Simulation summary

According to r²SCAN, Hf6Al2N (Fm-3m) has a wavelength at the reflectance minimum of 500 nm and a minimum reflectance of the dip of 44 %.

At the r²SCAN+rVV10 level, C8H6O6Pb (P-1) shows an electron band mass of 4.10 m_0.